Crystal & Symmetry & Method & r2SCAN+SOC band gap [eV] \\
\hline
RbAuSe₂ & P4/mbm, #127 & r2SCAN + SOC & 1.12 \\
LiHF & Fmmm, #69 & r2SCAN + SOC & 7.98 \\
Cs₄HBrCl₂ & P2/m, #10 & r2SCAN + SOC & 3.61 \\
C₁₂H₁₄N₂O₂ & P1̄, #2 & r2SCAN + SOC & 2.22 \\
gamma-Ge₃N₄ & - & r2SCAN + SOC & 2.66 \\
K2CuRhBr6 & Fm-3m & r2SCAN + SOC & 0.25 \\
ZnBeS₂ & Cm, #8 & r2SCAN + SOC & 3.82 \\
YInSeS & R3m, #160 & r2SCAN + SOC & 1.10 \\